compound & space group & method & total spin moment [μB per formula unit] \\
\hline
V2OsB2 & P4/mnc & PBE & 0.00 \\